| Formula | Symmetry | Theory | Result |
|---|---|---|---|
| Ge3Si2C3 | Amm2 | PET-OMAD-S (machine-learned potential) | unit-cell volume 225.8 Å³; number of formula units Z 2 |
| AlGa4InRb4 | No. 44 | PET-OMat-S (machine-learned potential) | unit-cell volume 656.7 Å³; number of atoms in the cell 20 |
| C2NRe6 | No. 189 | DFT (r2SCAN) | unit-cell volume (18 atoms) 206.5 Å³; volume per atom 11.47 Å³ |
| ZrAu2 | I4/mmm | vdW-DF3-opt2 | unit-cell volume (6 atoms) 111.8 Å³ |
| K2O6TeTi | No. 225 | r2SCAN+D3(BJ) | unit-cell volume (40 atoms) 472.2 Å³ |
| NaCl-type CaTe | - | DFT (r2SCAN) | unit-cell volume 260.8 Å³; number of atoms in the cell 8 |
| CoIr3Sb4Se4 | No. 146 | BLYP+U | unit-cell volume (hexagonal axes, 36 atoms) 778.0 Å³; volume per atom 21.61 Å³ |
| HgNb6S14 | No. 1 | r2SCAN+rVV10 | unit-cell volume (21 atoms) 412.2 Å³; volume per atom 19.63 Å³ |
| Gd3I3KNO2 | No. 12 | HSEsol | unit-cell volume (Z = 4) 1049 Å³ |
| Cu2OS | No. 69 | MACE-MPA-0 (machine-learned potential) | unit-cell volume (32 atoms) 448.5 Å³; volume per atom 14.02 Å³ |
| FeP2Ru | No. 26 | MS-B86bl | unit-cell volume (8 atoms) 97.78 Å³ |
| BN5Si3 | No. 194 | DFT (r2SCAN) | unit-cell volume (18 atoms) 175.0 Å³ |
| Ag2CrO16Sc2W3 | No. 115 | DFT (r2SCAN) | unit-cell volume 323.3 Å³; number of formula units Z 1; volume per atom 13.47 Å³ |
| GdHS | No. 187 | DFT (r2SCAN) | unit-cell volume (3 atoms) 47.10 Å³; volume per atom 15.70 Å³ |
| MoNbP3Ta | No. 146 | DFT-PBEsol | unit-cell volume (hexagonal axes, 18 atoms) 270.8 Å³ |
| As4Rh4SSe3 | No. 8 | MACE-MPA-0 (machine-learned potential) | unit-cell volume (24 atoms) 440.5 Å³; volume per atom 18.35 Å³ |
| LaNiRuSn2 | No. 129 | PET-OMat-S (machine-learned potential) | unit-cell volume (10 atoms) 213.4 Å³; volume per atom 21.34 Å³ |
| As2K2Pd | No. 63 | r2SCAN+rVV10 | unit-cell volume 582.0 Å³; number of atoms in the cell 20 |
| In2Al2N3As | Cm | DFT-PBEsol | unit-cell volume 244.5 Å³; number of formula units Z 2; volume per atom 15.28 Å³ |
| ScAg2 | I4/mmm | MACE-MPA-0 (a learned potential that was trained on PBE), at its own relaxed structure and not DFT's | unit-cell volume 115.1 Å³; number of formula units Z 2; volume per atom 19.19 Å³ |
| CNVW3 | No. 44 | HSE12s | unit-cell volume (Z = 2) 138.1 Å³ |
| Rb4S21Sc15 | No. 8 | DFT (r2SCAN) | unit-cell volume 1799 Å³; number of formula units Z 2 |
| Cs3S4Ta | No. 62 | r2SCAN+rVV10 | unit-cell volume (Z = 4) 1131 Å³; volume per atom 35.34 Å³ |
| MgTe8Tl4U3 | No. 166 | r2SCAN+rVV10 | unit-cell volume (hexagonal axes, Z = 3) 1656 Å³; volume per atom 34.50 Å³ |